DFT results

Within GGA-PBE, Co₃Th₇ (space group P6₃mc) is found to have a unit-cell volume of 509.4 Å³, a number of atoms in the cell of 20 and a volume per atom of 25.47 Å³.
Within r²SCAN, pyrochlore Ca₂Sb₂O₇ is found to have a cell volume V of 1106 Å³, a number of formula units Z of 8 and a volume per atom of 12.57 Å³.
Within r²SCAN, Mg3Bi (space group I4/mmm) is found to have a cell volume V of 192.8 Å³ and a number of formula units Z of 2.
Within r²SCAN, Ti₁₀Sc₆C₁₅ (space group Im3̄m) is found to have a conventional cell volume of 701.8 Å³ and a number of formula units Z of 2.
Within MACE-MPA-0+D3(BJ) (machine-learned potential), NaKH₂Se₂ (space group Pm) (remark: doubtful: it relaxed to a cell whose proportions differ from the given one's by over 8%) is found to have a volume of the unit cell (6 atoms) of 131.9 Å³ and a volume per atom of 21.98 Å³.
half-Heusler BiCuMg was studied in r²SCAN, where its cell volume (Z = 4) equals 257.3 Å³ and its volume per atom equals 21.44 Å³.
BeSiCTe (space group R3m) was studied in PBE+D3(BJ), where its unit cell volume (hexagonal axes, 12 atoms) equals 191.9 Å³.
ordered Mg₀.₅Zn₀.₅O (space group P6̄m2) was studied in rigid-ion Morse (force field), where its conventional cell volume (4 atoms) equals 44.06 Å³ and its volume per atom equals 11.02 Å³.
KRbLi2Te2 (space group P4mm) was studied in HSE, where its unit cell volume equals 187.8 Å³ and its number of formula units Z equals 1.
Within PET-OMat-S (machine-learned potential), WSnO₅ (space group Pmn2₁) (remark: doubtful) is found to have a conventional cell volume (14 atoms) of 203.9 Å³.
Ti2InC (space group P63/mmc) was studied in GGA-PBE, where its unit cell volume equals 121.6 Å³ and its number of formula units Z equals 2.
β-HfSrS₃ was studied in r²SCAN, where its volume of the unit cell equals 465.6 Å³ and its number of atoms in the cell equals 20.
Within r²SCAN+U, CoInO3 (space group P63mc) is found to have a unit-cell volume of 112.8 Å³, a number of formula units Z of 2 and a volume per atom of 11.28 Å³.
NiPd₃Sb₈ (space group R3̄) was studied in SevenNet-0 (machine-learned potential), where its unit cell volume (hexagonal axes, Z = 3) equals 828.0 Å³.
Cd₂SSe (space group P3m1) was studied in PET-OMAD-S (machine-learned potential), where its volume of the unit cell equals 105.6 Å³ and its number of formula units Z equals 1.
Within GGA-PBEsol, CuAu-type BiNa is found to have a volume of the unit cell of 55.43 Å³ and a number of atoms in the cell of 2.
Within r²SCAN+rVV10, rhombohedral GeSe (space group R3m) is found to have a unit cell volume (hexagonal axes) of 137.7 Å³ and a number of atoms in the cell of 6.
Within r²SCAN, alpha-Sn is found to have a cell volume (8 atoms) of 283.3 Å³ and a volume per atom of 35.42 Å³.
Within r²SCAN, Sc₃NS₂ (space group P3̄m1) is found to have a unit cell volume (6 atoms) of 92.28 Å³ and a volume per atom of 15.38 Å³.
LaMgPd4Sb2 (space group R-3m) was studied in r²SCAN, where its unit cell volume (hexagonal axes) equals 473.8 Å³ and its number of formula units Z equals 3.
Within GGA-PBEsol, ZrNi2Si2 (space group I4/mmm) is found to have a cell volume (10 atoms) of 134.2 Å³.
Within LDA, GaRbTe₂ (space group I4/mcm) is found to have a unit cell volume (16 atoms) of 499.4 Å³.
cubic Ag₂O (space group Pn3̄m) was studied in GGA-PBEsol, where its cell volume V equals 104.3 Å³ and its number of atoms in the cell equals 6.
Within r²SCAN, B₆N₅P (space group Cm) is found to have a unit cell volume of 163.6 Å³ and a number of atoms in the cell of 24.
Within r²SCAN+rVV10, MnUSiO (space group P4/nmm) is found to have a unit cell volume (Z = 2) of 126.6 Å³.
Within rVV10, Al2Sn4O11 (space group P-1) is found to have a volume of the unit cell of 221.7 Å³ and a number of formula units Z of 1.
Within BEEF-vdW, CuAgLa₂ (space group Fm3̄m) is found to have a cell volume of 432.7 Å³ and a number of formula units Z of 4.
Hf2CuSb3 (space group P-4m2) was studied in r²SCAN, where its unit cell volume equals 130.3 Å³, its number of formula units Z equals 1 and its volume per atom equals 21.71 Å³.
Ni₄CoY₂Si₃ (space group P4̄m2) was studied in r²SCAN, where its conventional cell volume equals 147.1 Å³ and its number of atoms in the cell equals 10.
Mo₂PbSrO₈ (space group I4̄) was studied in GGA-PBEsol, where its cell volume equals 349.4 Å³ and its number of formula units Z equals 2.
Within HSE, PbMn₃ (space group P6₃/mmc) (remark: doubtful) is found to have a unit cell volume of 158.5 Å³ and a number of formula units Z of 2.
ZnEu₂Ge₂OS₆ (space group P4̄2₁m) was studied in optB86b-vdW, where its cell volume V equals 530.9 Å³ and its number of formula units Z equals 2.